DFT results

compound, space group, case, theory, remark, ΔHf (EF = E_VBM + Eg/2) [eV]
chalcopyrite silver indium ditelluride, -, "nickel at the indium position, in the growth that favours it most", r²SCAN+rVV10 with HSE06 band edges, -, 0.93
CdInPS, R3m, "C on P's site, in the growth that favours it most", r²SCAN+rVV10 with HSE06 band edges, -, 2.64
CuMgVO4, Cmcm, "copper vacancy defect, in the growth that favours it most", r²SCAN with HSE06 band edges, further charges may be stable, -0.13